DFT results

1. Ag<sub>2</sub>CaGeS<sub>4</sub> (I222, orthorhombic): HSE06 lowest zone-center optical phonon frequency (negative if imaginary) 38.35 cm-1
2. Ag<sub>3</sub>Pt (Pm-3m, cubic), uniaxial strain ε = +2% along [001]: HSE06 lowest zone-center optical phonon frequency (negative if imaginary) 106.6 cm-1